DFT results

With PBEsol, we obtain for FeSeS (Pmn21) (+2.25% shear strain between [010] and [001]) a lowest optical phonon at the zone centre (negative if imaginary) of 164.3 cm⁻¹, a mean lattice thermal conductivity at 300 K of 29.53 W/(m K) and a mean lattice thermal conductivity at 300 K with a single isotope of each element of 32.95 W/(m K). With r²SCAN, we obtain for the Ni-Au-Cu compound Ni2AuCu (Cmmm) a lowest optical phonon at the zone centre (negative if imaginary) of 78.80 cm⁻¹. With PBEsol, we obtain for TlLaSTe (R3m) a lowest optical phonon at the zone centre (negative if imaginary) of 46.38 cm⁻¹, a mean lattice thermal conductivity at 300 K of 1.014 W/(m K), a lattice thermal conductivity across the c axis at 300 K of 1.135 W/(m K), a lattice thermal conductivity along the c axis at 300 K of 0.773 W/(m K) and a mean lattice thermal conductivity at 300 K with a single isotope of each element of 1.018 W/(m K). Calculations on the cesium gold arsenide Cs2AuAs (Cmcm) (biaxially strained by +1.5% in the (001) plane, cell otherwise fixed) with r²SCAN yield a lowest optical phonon at the zone centre (negative if imaginary) of 30.22 cm⁻¹. With PBEsol, we obtain for Ag2CuSbTe4 (I-42m) (+2% axial strain along [100] at fixed cross-section) a lowest optical phonon at the zone centre (negative if imaginary) of 39.68 cm⁻¹. With PBEsol, we obtain for the molybdenum vanadium nitride Mo4VN4 (I4/m) a lowest optical phonon at the zone centre (negative if imaginary) of -121.9 cm⁻¹. Calculations on SnPSe (Immm) with r²SCAN yield a lowest optical phonon at the zone centre (negative if imaginary) of -73.01 cm⁻¹. Calculations on the Ru-Ga compound Ru3Ga (I4/mmm) (in the Mn3Ga lattice) with MACE-MPA-0 (machine-learned potential) yield a lowest optical phonon at the zone centre (negative if imaginary) of 150.3 cm⁻¹. With PBEsol, we obtain for the potassium niobium oxide K3NbO4 (Imm2) (in the Tl3NbO4 lattice) a lowest optical phonon at the zone centre (negative if imaginary) of -109.0 cm⁻¹, a mean electronic relative permittivity of 2.664 and a long-wavelength refractive index (mean over directions) of 1.632. With PBEsol, we obtain for the Hf-Ti-In compound Hf3Ti2In (Cmmm) (P = 6 GPa) a lowest optical phonon at the zone centre (negative if imaginary) of 104.5 cm⁻¹. Calculations on C6N6O3 (P63/m) (P = 1 GPa) with rVV10 yield a lowest optical phonon at the zone centre (negative if imaginary) of 69.60 cm⁻¹. Calculations on Li2HgSnSeTe3 (Cm) with PBEsol yield a lowest optical phonon at the zone centre (negative if imaginary) of 30.25 cm⁻¹. With PBEsol, we obtain for B2CTe (I-42d) a lowest optical phonon at the zone centre (negative if imaginary) of 172.5 cm⁻¹. Calculations on ordered Sc0.5Al0.5N (P4/mmm) ((001) biaxial strain, ε = +0.8%) with N12 yield a lowest optical phonon at the zone centre (negative if imaginary) of 168.6 cm⁻¹. With PBEsol, we obtain for HgPb3Se3Te (R3m) (P = 4 GPa) a lowest optical phonon at the zone centre (negative if imaginary) of 26.32 cm⁻¹. Calculations on Y2AlN3 (Immm) (+2.4% biaxial strain in the (010) plane, other dimensions held) with PBEsol yield a lowest optical phonon at the zone centre (negative if imaginary) of -273.3 cm⁻¹.